## InSiP3 in No. 62
r2SCAN shifted to the HSE06 gap results
refractive index along the a axis at 589 nm: 4.48
real part of the refractive index for E ∥ b at 589 nm: 4.12
refractive index for 589 nm light polarised parallel to the c-axis: 4.37

## ScMnAl5 in No. 123
r2SCAN meta-GGA results
bare Drude plasma energy: 3.50 eV
lowest of the three principal unscreened plasma energies: 3.35 eV
lowest plasmon energy: 16.01 eV
localized surface plasmon resonance quality factor −ε_1/ε_2 at 633 nm: 0.06
solar absorptivity of the opaque material: 41 %
visible transmittance T_vis at a film thickness of 10 nm: 22 %

## BaTiO3 in No. 20, C_O center, multiplicity 8, Wyckoff letter c, fractional position 0.0, 0.16, 0.92
r2SCAN with HSE06 band edges results
zero-phonon transition energy for hole capture by the q = +2 defect: 2.08 eV
relaxation energy E_rel (hole capture, initial charge +2): 0.91 eV
average phonon energy for hole capture in charge state +2: 88 meV
Huang–Rhys factor S (lower bound, hole capture, q = +2): 10.3
peak photon energy emitted if hole capture by the +2 charge state is radiative: 1.17 eV

## Ti2Ru3Ga in No. 123
r2SCAN meta-GGA results
Ti 3d orbital occupancy per atom: 2.7
centre of gravity of the occupied Ti 3d states with respect to the Fermi energy: -2.31 eV
Ru 4d orbital occupancy per atom: 7.4
centre of gravity of the occupied Ru 4d states with respect to the Fermi energy: -2.37 eV
Ga 4s orbital occupancy per atom: 1.0
centre of gravity of the occupied Ga 4s states with respect to the Fermi energy: -7.28 eV

## Ge2MoO6 in P21/c, (320) surface
r2SCAN+U results
γ_surf: 1.17 J/m^2

## BaTeF in No. 12
r2SCAN+rVV10 results
G: 20.4 GPa
modulus of elasticity: 52.3 GPa
Poisson ratio: 0.28
density: 5.70 g cm⁻³
incompressibility K: 38.1 GPa
A_U: 0.99

## AcFe2RhO6(O2) in No. 10
r2SCAN with spin–orbit coupling results
m_orb(Fe) for M ∥ [3 0 −2]: 0.024 Bohr magnetons
m_orb(Rh) for M ∥ [3 0 −2]: -0.017 Bohr magnetons
orbital magnetic moment of iron with spins along the b axis: 0.021 Bohr magnetons
orbital magnetic moment of rhodium with spins along the b axis: 0.049 Bohr magnetons

## Li2Pb2US6 in C2/m
r2SCAN+rVV10 results
average volume per atom: 24.2 Å³/atom

## CoPt8 in I4/mmm
r2SCAN meta-GGA results
mean on-site interatomic force constant (IFC) for Co: 103 N/m
mean on-site interatomic force constant (IFC) for Pt: 191 N/m

## Sc2SbSe in No. 160
DFT-LDA results
lowest Γ-point phonon frequency excluding acoustic modes (imaginary reported as negative): 128.1 cm⁻¹

## YPt2In7 in I4/mmm
r2SCAN meta-GGA results
remark: metallic, and in good metals electrons carry most of the heat
B/G ratio: 2.29
longitudinal wave velocity: 3.70 km/s
sound velocity v_T (shear mode): 1.95 km/s
v_m: 2.18 km/s
Debye temperature (Θ_D): 227 K
minimum phonon thermal conductivity: 0.52 W/m-K

## perite (PbBiO2Cl)
HSE06 with spin-orbit coupling results
E_inv (HSE06, negative for inverted bands): 2.84 eV
energy gap E_g from HSE06 with spin-orbit interaction: 2.83 eV
topological gap (HSE06): 0.00 eV

## MgSc2Nb3N6 in No. 12
r2SCAN meta-GGA results
formation energy: -1.58 eV/atom

## TiCo3Zn2 in No. 123
r2SCAN meta-GGA results
average volume per atom: 11.8 Å³/atom

## Hf3TaAl2C2 in P3m1
r2SCAN meta-GGA results
remark: metallic, and in good metals electrons carry most of the heat
electronic part of the thermal conductivity at 300 K derived from the electrical resistivity via the W–F law: 30 W/m-K
B/G ratio: 1.33
longitudinal wave velocity: 5.53 km/s
sound velocity v_T (shear mode): 3.39 km/s
v_m: 3.74 km/s
Debye temperature (Θ_D): 443 K
minimum phonon thermal conductivity: 1.1 W/m-K

## K2YBiTe4 in No. 10
HSE06 hybrid DFT results
calculated band gap E_g: 2.22 eV

## a-Ga0.9Zr0.1O1.55/4H-SiC stack
r2SCAN with hybrid band edges results
remark: a learned potential made the glass
valence-band offset ΔE_v (barrier for holes from 4H-SiC into Ga0.9Zr0.1O1.55): 2.499 eV

## AgHg2AlTe4 in Pc
HSE06 hybrid DFT results
calculated band gap E_g: 0.98 eV

## wurtzite InP, C_P center
r2SCAN+rVV10 with HSE06 band edges results
(−/0) CTL above the VBM: 0.06 eV
(−/0) CTL below the CBM: 1.42 eV
measured: InP (F-43m): defect level above the valence band = 41 meV (for C, acceptor, P site), defect level above the valence band = 0.04 eV (for C, acceptor)

## wolframite InTaO4, N_O center, Wyckoff position 4g (0.29, 0.4, 0.06)
r2SCAN with HSE06 band edges results
number of unpaired electrons in the +2 charge state: 1
number of unpaired electrons in the +1 charge state: 0.00
number of unpaired electrons in the 0 charge state: 1
number of unpaired electrons in the -1 charge state: 0.00

## RbNaPo in No. 129
DFT (PBEsol) results
formation energy: -0.86 eV/atom

## As2S3 in No. 12
r2SCAN+rVV10 results
CBM effective mass: 0.45 m_e

## TiV5Mo2 in No. 139
r2SCAN meta-GGA results
reflectance at 450 nm: 52 %
reflectance at 550 nm: 55 %
reflectance at 633 nm: 56 %
reflectance at 650 nm: 57 %

## MgAlBO4 in Pnma, (110) surface
r2SCAN meta-GGA results
γ_surf: 1.56 J/m^2

## Na2SnMg2Te4 in No. 12
DFT (PBEsol) results
average volume per atom: 30.9 Å³/atom

## Ti5Ir6In in No. 65
r2SCAN meta-GGA results
reflectance at 450 nm: 57 %
reflectance at 550 nm: 55 %
reflectance at 633 nm: 54 %
reflectance at 650 nm: 54 %

## TlBaCeBr6 in P-31c
r2SCAN+U results
energy above hull (E_hull): 62 meV/atom
density: 4.23 g cm⁻³

## Li4(O2)F2 in No. 194
HSE06 hybrid DFT results
calculated minimum vertical gap between the valence and conduction bands: 5.18 eV

## vanadocene (C10H10V)
r2SCAN+rVV10 results
energy above hull (E_hull): 197 meV/atom
cohesive energy per atom: 5.03 eV/atom
density: 1.54 g cm⁻³

## sodalite-type Ca4Al6O12S in No. 217, conduction-band electrons
r2SCAN with spin–orbit coupling results
Seebeck coefficient α for a doping density of 1e+18/cm³ at 600 K: -479 uV/K
Seebeck coefficient α for a doping density of 1e+19/cm³ at 600 K: -284 uV/K
Seebeck coefficient α for a doping density of 1e+20/cm³ at 600 K: -114 uV/K

## RbLaSiS4 in No. 62, neutral Va_S center, 4c site (0.33, 0.25, 0.46), under S-rich conditions
r2SCAN+rVV10 results
formation energy without structural relaxation: 3.36 eV
change in total magnetic moment: 0.0 Bohr magnetons

## In2Nb3Cl9 in C2/m
r2SCAN meta-GGA results
In 5s orbital occupancy per atom: 1.9
mean energy of the filled indium 5s states measured from the valence band edge: -3.18 eV
In 5p orbital occupancy per atom: 0.7
Nb 4d orbital occupancy per atom: 3.8
mean energy of the filled niobium 4d states measured from the valence band edge: -3.18 eV
Cl 3p orbital occupancy per atom: 5.3